1. tetragonal Y<sub>5</sub>RhPd<sub>4</sub> intermetallic (space group P4/mmm, #123): r2SCAN energy above hull 25 meV/atom, cohesive energy 5.13 eV/atom, states at Fermi level 0.57 per eV per atom, unenhanced Sommerfeld coefficient 13.5 mJ/(mol K²), density 7.65 g/cm³